1. tetragonal Mg₃Rh₂ in I4/mmm, tetragonal: DFT-r2SCAN atomic volume 15.9 Å³/atom
2. cubic MnSn in P2₁3, cubic: DFT-r2SCAN atomic volume 19.5 Å³/atom
3. orthorhombic LaV₃SiBi in Pmm2, orthorhombic: DFT-r2SCAN atomic volume 20.8 Å³/atom
4. orthorhombic GaO in Pnnm, orthorhombic: DFT-r2SCAN atomic volume 14.8 Å³/atom
5. tetragonal Zr₂PtSiGe in I4/m, tetragonal: PET-OMat-S (machine-learned potential) atomic volume 17.5 Å³/atom
6. rhombohedral Hf₃Zr₃NbN₈ in R3̄m, rhombohedral: DFT-r2SCAN atomic volume 12.2 Å³/atom
7. LaGeI in P-3m1: r2SCAN+rVV10 atomic volume 32.4 Å³/atom
8. LaCeIr2Ga6 in Amm2, +2% biaxial strain in the (001) plane: SOGGA atomic volume 19.1 Å³/atom
9. tetragonal YAgCu in I4mm, tetragonal: PET-OMAD-S (machine-learned potential) atomic volume 18.8 Å³/atom
10. tetragonal BaIrPdIn₂ in P4/nmm, tetragonal: DFT-PBEsol atomic volume 23.5 Å³/atom
11. monoclinic RuMo₂Si₂ in C2/m, monoclinic: PET-OMat-S (machine-learned potential) atomic volume 14.4 Å³/atom
12. tetragonal Zr₄Cu in I4/m, tetragonal: DFT-r2SCAN atomic volume 20.8 Å³/atom